Calculated properties

When Sr2AlO4 in I4/mmm is calculated with DFT (r2SCAN), the energy above the hull (EAH) is 60 meV atom⁻¹, the E_coh per atom is 5.56 eV per atom, the DOS at the Fermi level is 0.32 per eV per atom, the bare Sommerfeld coefficient is 5.32 mJ/(mol K²) and the D_calc is 4.91 g/cm3.
When Sc₃Pd₂Ga₇ in Cmmm, orthorhombic is calculated with DFT (r2SCAN), the energy above the hull (EAH) is 81 meV atom⁻¹, the E_coh per atom is 3.97 eV per atom, the DOS at the Fermi level is 0.41 per eV per atom, the bare Sommerfeld coefficient is 11.5 mJ/(mol K²) and the D_calc is 6.55 g/cm3.
When Ba₂Pt₅Au₁₂ in R3̄m, rhombohedral is calculated with DFT (r2SCAN), the energy above the hull (EAH) is 59 meV atom⁻¹, the E_coh per atom is 4.17 eV per atom, the DOS at the Fermi level is 0.42 per eV per atom, the bare Sommerfeld coefficient is 18.6 mJ/(mol K²), the D_calc is 16.14 g/cm3 and the heat of formation with spin-orbit effects included is -0.292 eV per atom.
When PdSb2 (pyrite, Pa-3) is measured, the density is 8.625 g/cm³ (298 K). When PdSb2 in Pnnm is calculated with DFT (r2SCAN), the energy above the hull (EAH) is 0.0 meV atom⁻¹, the E_coh per atom is 3.41 eV per atom, the DOS at the Fermi level is 0.42 per eV per atom, the bare Sommerfeld coefficient is 2.94 mJ/(mol K²), the D_calc is 8.10 g/cm3 and the heat of formation with spin-orbit effects included is -0.342 eV per atom.
When La₄GaBiN in Cmcm, orthorhombic is calculated with r²SCAN+rVV10, the energy above the hull (EAH) is 70 meV atom⁻¹, the E_coh per atom is 4.91 eV per atom, the DOS at the Fermi level is 0.70 per eV per atom, the bare Sommerfeld coefficient is 11.55 mJ/(mol K²), the D_calc is 6.85 g/cm3 and the heat of formation with spin-orbit effects included is -1.009 eV per atom.
We ran r²SCAN+rVV10 on MgIn2Te4 in I-4 and found that its phonon entropy Sph(50 K) is 63.0 J/(mol K), its phonon entropy Sph(100 K) is 137.9 J/(mol K), its phonon entropy Sph(200 K) is 240.8 J/(mol K), its phonon entropy Sph(298 K) is 306.6 J/(mol K), its phonon entropy Sph(600 K) is 426.3 J/(mol K) and its phonon entropy Sph(1000 K) is 515.2 J/(mol K).
We ran DFT (r2SCAN) on Rh₅Zn₄Al in P4/mmm, tetragonal and found that its energy above the hull (EAH) is 1 meV atom⁻¹, its E_coh per atom is 4.28 eV per atom, its DOS at the Fermi level is 0.38 per eV per atom, its bare Sommerfeld coefficient is 8.9 mJ/(mol K²) and its D_calc is 10.06 g/cm3.
We ran DFT (r2SCAN) on Sc₃Hf₄TaN₈ in R3̄m, rhombohedral and found that its energy above the hull (EAH) is 48 meV atom⁻¹, its E_coh per atom is 7.19 eV per atom, its DOS at the Fermi level is 0.26 per eV per atom, its bare Sommerfeld coefficient is 9.6 mJ/(mol K²), its D_calc is 10.47 g/cm3 and its heat of formation with spin-orbit effects included is -1.950 eV per atom.
We ran DFT (r2SCAN) on Mg₄PdZn in I422, tetragonal and found that its energy above the hull (EAH) is 0.0 meV atom⁻¹, its E_coh per atom is 2.40 eV per atom, its DOS at the Fermi level is 0.37 per eV per atom, its bare Sommerfeld coefficient is 5.16 mJ/(mol K²) and its D_calc is 3.94 g/cm3.
We ran DFT (r2SCAN) on Be₃(PO₄)₂·2H₂O in C2/c, monoclinic and found that its phonon entropy Sph(50 K) is 11 J/(mol K), its phonon entropy Sph(100 K) is 44 J/(mol K), its phonon entropy Sph(200 K) is 129 J/(mol K), its phonon entropy Sph(298 K) is 213 J/(mol K), its phonon entropy Sph(600 K) is 428 J/(mol K) and its phonon entropy Sph(1000 K) is 625 J/(mol K).
Experiment gives TaRu (P4/mmm) a density of 14.83 g/cm³ (L1_0). When β′-TaRu is calculated with DFT (r2SCAN), the energy above the hull (EAH) is 76 meV atom⁻¹, the E_coh per atom is 7.48 eV per atom, the DOS at the Fermi level is 0.92 per eV per atom, the bare Sommerfeld coefficient is 4.34 mJ/(mol K²), the D_calc is 14.89 g/cm3 and the heat of formation with spin-orbit effects included is -0.363 eV per atom.
When Y3AgAl3Ge2 in P-62m is calculated with DFT (r2SCAN), the energy above the hull (EAH) is 0.0 meV atom⁻¹, the E_coh per atom is 4.43 eV per atom, the DOS at the Fermi level is 0.39 per eV per atom, the bare Sommerfeld coefficient is 8.28 mJ/(mol K²) and the D_calc is 5.44 g/cm3.
When MnRhTiO6 in P-31c is calculated with r²SCAN+U, the energy above the hull (EAH) is 128 meV atom⁻¹, the DOS at the Fermi level is 0.16 per eV per atom, the bare Sommerfeld coefficient is 3.33 mJ/(mol K²) and the D_calc is 5.67 g/cm3.
We ran DFT (r2SCAN) on Pt₅AgP in P4/mmm, tetragonal and found that its energy above the hull (EAH) is 22 meV atom⁻¹, its E_coh per atom is 5.17 eV per atom, its DOS at the Fermi level is 0.72 per eV per atom, its bare Sommerfeld coefficient is 11.90 mJ/(mol K²), its D_calc is 17.04 g/cm3 and its heat of formation with spin-orbit effects included is -0.195 eV per atom.
When Ta₃NbGa₂ in Amm2, orthorhombic is calculated with PBEsol+DMFT, the electronic specific-heat coefficient γ is 12.624 mJ/(mol K²).
When Gd2Ir2Cu in Immm is calculated with DFT (r2SCAN), the energy above the hull (EAH) is 0.0 meV atom⁻¹, the E_coh per atom is 5.90 eV per atom, the DOS at the Fermi level is 0.54 per eV per atom, the bare Sommerfeld coefficient is 6.40 mJ/(mol K²), the D_calc is 12.82 g/cm3 and the heat of formation with spin-orbit effects included is -0.649 eV per atom.
When MnRuAs₂P₂ in P2/m, monoclinic (1/1 SL) is calculated with PBEsol+DMFT, the electronic specific-heat coefficient γ is 28.170 mJ/(mol K²).
When 1T-molybdenum diselenide (MoSe2) is calculated with PBEsol+DMFT, the electronic specific-heat coefficient γ is 2.223 mJ/(mol K²).
We ran DFT (r2SCAN) on Nb₂Co₃B₂ in C2/m, monoclinic and found that its energy above the hull (EAH) is 68 meV atom⁻¹, its E_coh per atom is 6.05 eV per atom, its DOS at the Fermi level is 0.57 per eV per atom, its bare Sommerfeld coefficient is 9.45 mJ/(mol K²) and its D_calc is 8.37 g/cm3.
We ran PBEsol+DMFT on NbWAsP in Imm2 and found that its electronic specific-heat coefficient γ is 4.204 mJ/(mol K²).
When Sb3O2S3 in I4/mmm is calculated with r²SCAN+rVV10, the energy above the hull (EAH) is 110 meV atom⁻¹, the E_coh per atom is 3.59 eV per atom, the DOS at the Fermi level is 0.014 per eV per atom, the bare Sommerfeld coefficient is 0.24 mJ/(mol K²), the D_calc is 5.42 g/cm3 and the heat of formation with spin-orbit effects included is -0.665 eV per atom.
When Sr2Rh3Pt in R-3m is calculated with DFT (r2SCAN), the energy above the hull (EAH) is 0.0 meV atom⁻¹, the E_coh per atom is 4.75 eV per atom, the DOS at the Fermi level is 0.76 per eV per atom, the bare Sommerfeld coefficient is 10.80 mJ/(mol K²), the D_calc is 9.82 g/cm3 and the heat of formation with spin-orbit effects included is -0.472 eV per atom.
We ran PBEsol+DMFT on V2W3C2N3 in P-6m2 and found that its electronic specific-heat coefficient γ is 6.78 mJ/(mol K²).
When Ta6Ni16Ge7 in Fm-3m is calculated with DFT (r2SCAN), the energy above the hull (EAH) is 0.0 meV atom⁻¹, the E_coh per atom is 5.52 eV per atom, the DOS at the Fermi level is 0.62 per eV per atom, the bare Sommerfeld coefficient is 42.3 mJ/(mol K²), the D_calc is 11.58 g/cm3 and the heat of formation with spin-orbit effects included is -0.374 eV per atom.
When K4MnNp3Te8 in R-3m is calculated with r²SCAN+rVV10, the E_coh per atom is 3.87 eV per atom, the DOS at the Fermi level is 0.15 per eV per atom, the bare Sommerfeld coefficient is 5.6 mJ/(mol K²), the D_calc is 5.72 g/cm3 and the heat of formation with spin-orbit effects included is -1.218 eV per atom.
When CoNi in P4/nmm, tetragonal (4/4 SL) is calculated with PBEsol+DMFT, the electronic specific-heat coefficient γ is 27.16 mJ/(mol K²).
When a-As₃₁Ag₁₁S₅₈ is calculated with r²SCAN+rVV10 (remark: a learned potential made the glass), the vibrational contribution to the entropy at 300 K is 4.26 k_B per atom and the zero-point energy per atom is 35.3 meV atom⁻¹.
We ran DFT (r2SCAN) on Co₂AgAl₃ in P4/mmm, tetragonal and found that its energy above the hull (EAH) is 36 meV atom⁻¹, its E_coh per atom is 4.21 eV per atom, its DOS at the Fermi level is 0.28 per eV per atom, its bare Sommerfeld coefficient is 4.02 mJ/(mol K²) and its D_calc is 6.53 g/cm3.
When WNi₅Rh₂ in C2/m, monoclinic is calculated with DFT (r2SCAN), the energy above the hull (EAH) is 95 meV atom⁻¹, the E_coh per atom is 5.28 eV per atom, the DOS at the Fermi level is 0.94 per eV per atom, the bare Sommerfeld coefficient is 17.68 mJ/(mol K²), the D_calc is 11.78 g/cm3 and the heat of formation with spin-orbit effects included is -0.017 eV per atom.
When PtInSn in F4̄3m, cubic is calculated with DFT (PBEsol), the linear CTE α_avg (300 K) is 11.26 ×10⁻⁶ K⁻¹, the Grüneisen parameter at 300 K is 1.960, the isobaric heat capacity at 300 K is 75.00 J/(mol K) and the S at 298.15 K is 126.63 J/(mol K).
When Gd₂Mg₂O₅ in P3̄m1, trigonal is calculated with PET-OMat, harmonic, on a structure that the potential relaxed and DFT didn't, the ω_upper/ω_lower of the lowest phonon gap (MLIP, 1 if none) is 1, the ZPE (MLIP) is 58.6 meV atom⁻¹ and the vibrational entropy at 298 K from a machine-learning potential is 190.8 J/(mol K).
When HfTa₅W₆ in Immm, orthorhombic is calculated with DFT (r2SCAN), the energy above the hull (EAH) is 78 meV atom⁻¹, the E_coh per atom is 7.87 eV per atom, the DOS at the Fermi level is 0.86 per eV per atom, the bare Sommerfeld coefficient is 24.2 mJ/(mol K²), the D_calc is 17.78 g/cm3 and the heat of formation with spin-orbit effects included is -0.031 eV per atom.